First-principles data

crystal, symmetry, method, result
PdCs₂H₄, "P4₂/mnm, No. 136", r²SCAN+rVV10, conventional cell volume (14 atoms) 329.7 Å³; volume per atom 23.55 Å³
LaCsSi₄, "C222₁, No. 20", PBEsol, unit-cell volume (24 atoms) 573.4 Å³
CdLiCsTe₂, "I4̄m2, No. 119", MACE-MPA-0+D3(BJ) (machine-learned potential), unit cell volume 334.2 Å³; number of atoms in the cell 10
CoCaBH, "P4/nmm, No. 129", r2SCAN, cell volume V 99.68 Å³; number of formula units Z 2
MoMgF₆, "C2/m, No. 12", HSE06+D3, volume of the conventional unit cell (Z = 2) 206.8 Å³
In₂PdLaSi, "Imm2, No. 44", HSE06, conventional cell volume (10 atoms) 221.0 Å³; volume per atom 22.10 Å³
GaSCl, "Pnma, No. 62", r²SCAN+rVV10, unit cell volume (12 atoms) 288.4 Å³
Al₃Sc₅N₈, "Pmmm, No. 47", r2SCAN, cell volume 165.5 Å³; number of formula units Z 1